Calculated properties

compound; space group; method; remark; result
Dy3CS2; C2/m, #12; DFT-r2SCAN; 4f moments left out; magnetic moment 0.00 μB per formula unit
Ca7CrSn4Se16; C2/m; HSEsol; -; net moment 2.50 μB/formula unit
TaW3C4 (tantalum tungsten carbide); P-6m2, #187; DFT-r2SCAN; -; magnetic moment per formula unit 0.00 μB
Rb3Mn2VO8; P-3m1; PBE+U; another spin order may be lower; net moment per formula unit 6.01 μB
SnGeMoSiO6; R3, #146; DFT-r2SCAN; another spin order may be lower; total spin moment 2.0 μB/formula unit
Ba2FeWO6 (barium iron tungsten oxide); Fm-3m, #225; DFT-r2SCAN; -; net magnetic moment 4.0 μB per formula unit
Zn2O (zinc oxide); Pm, #6; DFT-r2SCAN; -; magnetic moment 0.00 μB/formula unit
CuNbO2(CO3); Pccn, #56; DFT-r2SCAN; -; total magnetic moment 0.00 μB/formula unit
Bi11Sb (bismuth antimonide); Pm, #6; r²SCAN+D4; -; total magnetic moment per formula unit 0.00 μB
Ti-Mn-Cu-Ga compound TiMnCu4Ga2; P4/mmm, #123; DFT-r2SCAN; -; magnetic moment per formula unit 4.30 μB
potassium triniobate; Cmcm, #63; DFT-r2SCAN; -; total spin moment per formula unit 0.00 μB
Fe-Co-Ni-Pd compound FeCo2NiPd; P1, #1; DFT-PBEsol; another spin order may be lower; magnetic moment 6.92 μB per formula unit
C15 ZrCr2; -; revPBE+D3; -; magnetic moment per formula unit 0.00 μB
RbMoF6 (rubidium molybdenum fluoride); R-3, #148; TASK; another spin order may be lower; total spin moment per formula unit 1.00 μB
NbMoIr2; Pmm2; DFT-r2SCAN; -; net magnetic moment 0.00 μB per formula unit
aluminum sulfide; R3m, #160; r²SCAN+rVV10; -; net magnetic moment 0.00 μB/formula unit
Rh-Cu compound RhCu2; I4/mmm, #139; DFT (LDA); doubtful; magnetic moment per formula unit 0.00 μB
Al3BC3; P63; DFT-r2SCAN; -; total spin moment per formula unit 0.00 μB
Cs4FeS2I2; Immm; r²SCAN+rVV10; -; total magnetic moment 0.00 μB/formula unit
HfTiNb2O8 (hafnium titanium niobium oxide); C222, #21; DFT-PBE; another spin order may be lower; total magnetic moment per formula unit 1.18 μB
sodium thioantimonate; Cmc2_1, #36; DFT-PBE; -; magnetic moment 0.00 μB per formula unit
ZnB4N4; P-3m1, #164; r²SCAN+rVV10; -; magnetic moment per formula unit 0.00 μB
NiAuIn2; P-3m1; r²SCAN+rVV10; -; total magnetic moment 0.00 μB per formula unit
lithium hexafluorosilicate; P312, #149; PBE0; -; total spin moment 0.00 μB/formula unit